First-principles data

Q: What does DFT-PBE give for Li2BaSrB6S12 (space group P1)?
A: The unit cell volume is 495.9 Å³ and the number of formula units Z is 1.

Q: What does DFT-r2SCAN give for BaMg2Al2 (space group I4/mmm)?
A: The unit cell volume (Z = 2) is 275.4 Å³ and the volume per atom is 27.54 Å³.

Q: What does r²SCAN+rVV10 give for tetragonal GeSe (space group I4/mmm)?
A: The unit cell volume is 190.9 Å³ and the number of atoms in the cell is 8.

Q: What does DFT-r2SCAN give for orthorhombic SrCaMgAsBi (space group Cmc21)?
A: The unit cell volume (Z = 4) is 609.0 Å³ and the volume per atom is 30.45 Å³.

Task: estimate the r²SCAN+D3(BJ) result for orthorhombic AuSbS2 (space group Pnma).
Answer: unit cell volume 370.2 Å³ and number of atoms in the cell 16

Task: estimate the DFT-PBEsol result for hexagonal Zr5Ga4 (space group P63/mcm).
Answer: unit cell volume 338.8 Å³ and number of atoms in the cell 18

Task: estimate the WC result for rhombohedral Na4PbCTe (space group R3m).
Answer: unit cell volume (hexagonal axes, 21 atoms) 633.0 Å³

Q: What does MS2 give for triclinic Ba6Al4(B6O13)(B6O14)(BO3)2 (space group P-1)?
A: The unit cell volume (114 atoms) is 1428 Å³.

Task: estimate the MACE-MPA-0 (machine-learned potential) result for cubic Sr2P (space group Fd-3m).
Answer: unit cell volume (48 atoms) 1982 Å³

Q: What does SevenNet-0+D3(BJ) (machine-learned potential) give for rhombohedral Sr2CaGa3Ge3H3 (space group R3)?
A: The unit cell volume (hexagonal axes) is 650.3 Å³, the number of formula units Z is 3 and the volume per atom is 18.06 Å³.

Task: estimate the DFT-HSE06 result for HfMo5 (space group Cmmm).
Answer: unit cell volume 193.8 Å³ and number of atoms in the cell 12

Task: estimate the PET-OMAD-S (machine-learned potential) result for cubic Al3Pb (space group Pm-3m).
Answer: unit cell volume (Z = 1) 81.78 Å³ and volume per atom 20.45 Å³

Q: What does MACE-MPA-0 (machine-learned potential) give for tetragonal BaBiO2I (space group I4mm)?
A: The unit cell volume (Z = 2) is 249.6 Å³.

Task: estimate the SevenNet-l3i5 (machine-learned potential) result for rock-salt ScAs (space group Fm-3m).
Answer: unit cell volume 165.3 Å³ and number of atoms in the cell 8

Q: What does SevenNet-0+D3(BJ) (machine-learned potential) give for CdZnTe2 (space group R3m)?
A: The unit cell volume (hexagonal axes) is 375.6 Å³, the number of formula units Z is 3 and the volume per atom is 31.30 Å³.

Task: estimate the DFT-PBEsol result for monoclinic Pd5Cu3 (space group C2/m).
Answer: unit cell volume (32 atoms) 437.1 Å³

Q: What does PET-OMat-S (machine-learned potential) give for orthorhombic TiWSi4 (space group F222)?
A: The unit cell volume is 332.9 Å³, the number of formula units Z is 4 and the volume per atom is 13.87 Å³.

Task: estimate the r²SCAN+U result for monoclinic FeSbF4 (space group C2/m).
Answer: unit cell volume 407.0 Å³ and number of atoms in the cell 24

Q: What does r²SCAN+rVV10 give for monoclinic Tl4Mn3Se5 (space group Cm)?
A: The unit cell volume (Z = 2) is 664.1 Å³.

Q: What does r²SCAN+D3(BJ) give for monoclinic Bi2SSe2 (space group Cm)?
A: The unit cell volume (Z = 2) is 280.3 Å³.

Task: estimate the r²SCANh result for trigonal Ba2Sr6YbS9 (space group P-31m).
Answer: unit cell volume (18 atoms) 508.0 Å³ and volume per atom 28.22 Å³

Q: What does r²SCAN+U give for monoclinic W3O8 (space group P2/c)?
A: The unit cell volume (22 atoms) is 268.4 Å³ and the volume per atom is 12.20 Å³.

Q: What does MACE-MPA-0 (machine-learned potential) give for Ni3In2Bi (space group P6/mmm)?
A: The unit cell volume (Z = 1) is 108.7 Å³.

Task: estimate the revTPSS result for MnP-type IrSi (space group Pnma).
Answer: unit cell volume (Z = 4) 110.8 Å³ and volume per atom 13.85 Å³

Q: What does r²SCAN+D4 give for K3Nb2AsSe11 (space group Cc)?
A: The unit cell volume is 1907 Å³, the number of atoms in the cell is 68 and the volume per atom is 28.04 Å³.

Q: What does r²SCAN+U give for monoclinic Sr2CrRuO6 (space group C2/m)?
A: The unit cell volume (20 atoms) is 235.4 Å³.

Q: What does DFT-PBEsol give for orthorhombic La2Au4Zn2AlGa (space group C222)?
A: The unit cell volume (20 atoms) is 409.7 Å³.

Task: estimate the PET-OMAD-S (machine-learned potential) result for trigonal InBP2 (space group P3m1).
Answer: unit cell volume 70.42 Å³, number of atoms in the cell 4 and volume per atom 17.60 Å³

Q: What does DFT-PBE give for orthorhombic CaZrO3?
A: The unit cell volume (Z = 4) is 263.5 Å³.

Q: What does DFT-PBE give for rhombohedral TiCoO3 (space group R-3)?
A: The unit cell volume (hexagonal axes, 30 atoms) is 310.9 Å³.

Task: estimate the DFT (LDA) result for tetragonal In4PAsSb2 (space group I-4).
Answer: unit cell volume 474.6 Å³, number of formula units Z 2 and volume per atom 29.66 Å³

Q: What does DFT-PBEsol give for tetragonal MgCdSSe (space group P4/mmm)?
A: The unit cell volume (4 atoms) is 80.39 Å³.